First-principles data

## Zn2Au2Ba (I4/mmm)
hybrid DFT (HSE06) results
unit cell volume (Z = 2): 234.0 Å³

## Sc4NCl5 (C2/m)
vdW-DF3-opt2 results
unit cell volume (Z = 2): 372.6 Å³
volume per atom: 18.63 Å³

## SrBa (Pm-3m)
PBE+D4 results
cell volume: 119.7 Å³
number of formula units Z: 1
volume per atom: 59.86 Å³

## Bi4CaSrO8 (Cm)
MACE-MPA-0+D3(BJ) (machine-learned potential) results
unit cell volume: 497.5 Å³
number of atoms in the cell: 28

## Au7Ni (I4/mmm)
SevenNet-0 (machine-learned potential) results
remark: doubtful
volume of the unit cell (Z = 2): 276.4 Å³

## Y3Fe3Sb4 (Fdd2)
DFT (PBE) results
unit cell volume (Z = 8): 1783 Å³
volume per atom: 22.29 Å³

## TlZnGd (P6_3/mmc)
DFT (r2SCAN) results
volume of the unit cell (6 atoms): 139.5 Å³
volume per atom: 23.25 Å³

## Rh4La3Ge4 (Immm)
DFT (r2SCAN) results
volume of the conventional unit cell (Z = 2): 451.0 Å³